When SeSn3Te2 (No. 156) (P3m1-ordered, unlike-pair fraction 33%) is calculated with DFT-LDA (remark: doubtful: it includes the strain energy of another functional's geometry), the relative energy vs. the P-3m1 ordering with 33% heteroatomic pairs is -0.007 meV per atom.